Computed values

compound & space group & case & theory & remark & result \\
\hline
Ba3 O9 Ti2 Zr1 & P$\bar{3}$m1 & - & r²SCAN & - & shortest Ti–O bond length 1.98 Å; shortest Zr–O bond length 2.10 Å; shortest Ba–O bond length 2.84 Å \\
Ni9 Pd1 Sb2 & P4/mmm & - & r²SCAN & - & magnitude of C$_Q$(Sb) 3.25 MHz; highest nuclear quadrupole resonance frequency of antimony 0.976 MHz \\
Be1 Hg3 Se4 & I$\bar{4}$2m & - & r2SCAN+rVV10 & - & ratio of bulk to shear moduli (K/G) 3.18; speed of longitudinal sound waves 3.33 km/s; transverse wave speed c$_T$ 1.57 km/s; Debye-averaged speed of sound 1.76 km/s; Debye temperature (Θ$_D$) 179 K; lower limit of lattice thermal conductivity 0.42 W/m-K \\
Bi2 O9 Se3 & P2$_1$/c & free holes & r2SCAN+SOC & The holes are so heavy that they may hop rather than move in bands, which the calculation assumes & thermopower S with 1e+18 carriers/cm³ at 300 K 719 uV/K; thermopower S with 1e+19 carriers/cm³ at 300 K 521 uV/K; thermopower S with 1e+20 carriers/cm³ at 300 K 322 uV/K; thermopower S with 1e+21 carriers/cm³ at 300 K 122 uV/K \\
Ac1 B2 Mo1 O6 & R$\bar{3}$ & - & r2SCAN+SOC & - & net spin magnetization 0.28 T \\
Rh3 Sc4 & R$\bar{3}$m & - & r²SCAN & - & volume per atom 19 Å³/atom \\
cubic Laves phase YIr$_2$ & - & - & r²SCAN & - & optical dielectric constant (real part, 633 nm) -6.8; ε$_2$ at 633 nm 39 \\
C2 Ge1 Si4 Sn5 & Cm & biaxial ε$_∥$ = +2%, (001) plane & GGA-PBEsol & without LO-TO splitting & highest Γ-point phonon frequency 759 cm-1 \\
Cr1 N1 O1 & C2/m & - & r²SCAN & - & N–N nearest-neighbor distance 1.33 Å; shortest Cr–O bond length 1.95 Å \\
Au4 Bi1 Y1 & P6/mmm & - & r²SCAN & - & Im ε$_{inter}$ at ħω = 3 eV 6.7; Im ε$_{inter}$ at ħω = 5 eV 7.7 \\
AgCuFe2O4 & P-6m2 & - & r2SCAN+U and HSE06 & - & ω$_{LO}$,max 714 cm-1 \\
Bi1 Cl6 In1 Sr1 & P$\bar{3}$1c & - & r2SCAN+rVV10 & - & formation energy relative to the convex hull 109 meV atom⁻¹; atomisation energy per atom 3.37 eV atom⁻¹; mass density 3.50 g/cm³; formation enthalpy with spin-orbit coupling -1.649 eV atom⁻¹ \\